DFT results

When cubic Ag₃VO₄ (silver orthovanadate) (P-43n, #218) is calculated with r²SCAN, the splitting of the top two valence bands is 0.40 eV.